First-principles data

With PET-MAD-S 1.6 (machine-learned potential), we obtain for TiZn in P4/nmm a unit-cell volume of 62.15 Å³ and a number of formula units Z of 2.